DFT results

At the r2SCANh level, delafossite AgLuO2 (No. 166) shows a magnetic moment per formula unit of 0.00 μB. At the r²SCAN level, Sn3SrF12 (No. 4) shows a total spin moment of 0.00 μB/formula unit. According to r²SCAN, FeTa5 (No. 65) has a net moment per formula unit of 0.43 μB. According to r2SCAN+rVV10, MoLa6O12 (No. 148) has a net magnetic moment of 0.00 μB/formula unit. At the r²SCAN level, Bi7FeAl8B16O48 (No. 5) (remark: the magnetic order is undecided) shows a total spin moment of 5.00 μB/formula unit. According to r²SCAN, RuP3 (No. 204) has a total spin moment of 0.00 μB/formula unit. At the r²SCAN level, AlFe3Y2 (No. 194) shows a total spin moment of 0.00 μB/formula unit. According to GGA-PBE, cubic Li2S has a net magnetic moment of 0.00 μB/formula unit. According to r²SCAN, AgNbO3 (R-3) has a net magnetic moment of 0.00 μB per formula unit. According to r²SCAN, Mn3Pt4Al (I4/mmm) has a net magnetic moment of 0.00 μB per formula unit. According to r²SCAN, Ti3Te2 (I4/mmm) has a net moment of 0.00 μB/formula unit. At the r²SCAN level, SrAl2As2O7 (R-3c) shows a total magnetic moment per formula unit of 0.00 Bohr magnetons. At the r²SCAN level, Zn5Ir3 (No. 65) shows a total magnetic moment per formula unit of 0.00 μB. At the r2SCAN+rVV10 level, YNi3Zn2 (P6/mmm) shows a net magnetic moment of 0.00 μB/formula unit. At the r²SCAN level, β1-Cu3Al (Fm-3m) shows a net magnetic moment of 0.00 μB per formula unit. According to r²SCAN, TiWP2 (Imm2) has a magnetic moment per formula unit of 0.00 μB. According to GGA-PBEsol, BiMnS2Cl (No. 62) (remark: not the ground state) has a total magnetic moment of 5.0 μB per formula unit. At the r2SCAN+rVV10 level, Y5GeSi2 (No. 63) shows a net moment of 0.00 μB/formula unit. According to r2SCAN+rVV10, LiAlS2 (R-3m) has a magnetic moment per formula unit of 0.00 μB. At the OFR2 level, AuPtIrMn (No. 47) shows a magnetic moment per formula unit of 0.00 μB. According to r²SCAN, CoFeB (No. 46) has a magnetic moment of 3.70 μB/formula unit. According to r²SCAN, TlF3 (No. 62) has a total magnetic moment of 0.00 μB per formula unit. At the r2SCAN+rVV10 level, ReRh7Se36Cl24 (No. 1) (remark: the magnetic order is undecided) shows a total magnetic moment per formula unit of 2.00 Bohr magnetons. According to r²SCAN, V2NiB2 (Immm) has a magnetic moment of 0.00 μB/formula unit.